At the r²SCAN+SOC level, ZrCoPt₂ [P4/mmm, no. 123] shows a mL(Co) with spins along the c direction of 0.047 μB and a zirconium orbital moment m_orb for S ∥ a of 0.001 μB.

According to DFT (r2SCAN), BaPdZnSn₂ [P4/nmm, no. 129] has an interband ε2 at 0.5 eV of 54, an interband ε2 at 0.75 eV of 37, an interband ε2 at 1 eV of 29, an interband ε2 at 1.25 eV of 19, an interband ε2 at 1.5 eV of 15 and an interband ε2 at 2 eV of 10.

At the PET-MAD-S 1.6 (machine-learned potential) level, CdZn₄Se₃Te₂ [R3m, no. 160] (remark: without LO-TO splitting) shows a top zone-centre optical mode of 231 cm^-1.

At the hybrid DFT (HSE06) level, cubic perovskite CaVO₃ shows an average volume per atom of 10.7 Å3/atom.

According to r²SCAN+rVV10 with HSE06 band edges, CuInS₂(101) with a V₂C(010) overlayer (remark: this method failed a lab check: a barrier's change between two metals on one substrate) has an n-SBH of 0.21 eV and a p-SBH of 0.98 eV.

At the PET-OMat-S (machine-learned potential) level, TiMnV₄Mo₂ [Pmmn, no. 59] (2/2 superlattice) shows a G_VRH of 44.74 GPa, a Hill Young's modulus EH of 124.2 GPa, a Poisson's ratio (Hill) of 0.388, a longitudinal sound velocity vl (polycrystalline) of 5.745 km/s, a polycrystalline transverse sound velocity of 2.461 km/s and a Debye temperature from elastic constants of 343.5 K.

At the PET-MAD-S 1.6 (machine-learned potential) level, YCuAl [P-62m] shows a formation energy per atom of -0.50 eV atom⁻¹.

According to r²SCAN+SOC, In₅SnSb₃Te [P1, no. 1] (remark: The undoped crystal's own electrons and holes change the coefficient by 10 μV/K or more up to 10¹⁹ per cm³ at 300 K, up to 10¹⁹ at 600 K and up to 10²⁰ at 900 K, and the second set's often at heavier doping and lower temperature too. Those values, of which some even have their sign reversed, hang on the gap, and on giving electrons and holes the same relaxation time. r2SCAN usually makes a gap too narrow. HSE06 gives these bands a gap of 0.12 eV) has a S (undoped, τ ∝ 1/DOS, 300 K) of -63 μV/K, a S (undoped, τ ∝ 1/DOS, 600 K) of -37 μV/K and a S (undoped, τ ∝ 1/DOS, 900 K) of -25 μV/K.

At the r²SCAN with HSE06 band edges level, substitutional Be on the B site in BaBi₂B₄O₁₀ [P2₁/c, no. 14] (4e Wyckoff site, (x, y, z) = (0.2, 0.13, 0.66)) (remark: further charges may be stable) shows a no. of unpaired e⁻ (charge 0) of 1 and a no. of unpaired e⁻ (charge -1) of 0.00.

At the r²SCAN+U level, V₄O₃F₉ [P1, no. 1] shows an effective hole mass parallel to a of 1.8 m0.

According to PBEsol+DMFT, Zr₃VSi₄C₈ [P1, no. 1] has a largest long-lived d-shell local moment in the paramagnetic state of 0.132 μB, a largest instantaneous d-electron local moment of 1.714 μB and a quasi-particle mass in units of the bare band mass of 1.062.

At the DFT (r2SCAN) level, Mo₂C/GaAs(100) shows an interfacial energy σ of 1.79 J m-2.

At the r²SCAN+U level, NiCo₂Mn₃(PO₄)₆ [P1, no. 1] shows a formation energy per atom of -2.10 eV atom⁻¹.

According to hybrid DFT (HSE06), (NO)(BF₄) [Pnma, no. 62] has a calculated smallest direct band-gap energy Eg,dir of 5.27 eV.

According to DFT (r2SCAN), SrPb₂ [P2₁/m, no. 11] has a density of states within about 0.4 eV of the Fermi energy of 0.138 states/eV per atom.

At the DFT (r2SCAN) level, Ba₂PdGe [Amm2, no. 38] shows a real dielectric function ε1(633 nm) of 6.7 and an imaginary part of the dielectric function at 633 nm of 11.